Computed values

orthorhombic ScCoGe (Pnma), (101) face by r2SCAN (remark: on (101), O next to Sc, H to Co and Sc) => energy barrier for H₂O dissociation from the molecularly adsorbed state (r²SCAN) 0.21 eV, H₂O dissociation TS energy (r2SCAN) -0.733 eV
tetragonal ScCoGa₅ (P4/mmm), (112) face by r2SCAN (remark: on (112), O next to Sc, H to Ga and Sc) => energy barrier for H₂O dissociation from the molecularly adsorbed state (r²SCAN) 0.85 eV, r2SCAN H₂O(g) dissociative chemisorption barrier 0.08 eV, H₂O dissociation TS energy (r2SCAN) 0.084 eV